{"formula": "Pb2OI2", "sg": "C2/m", "xc": "r²SCAN", "ε∞ (r2SCAN)": 6.17}